First-principles data

r2SCAN+U gives Be3Mn4Si3O12Te (P-43n) an EFG asymmetry (Te) of 0.17.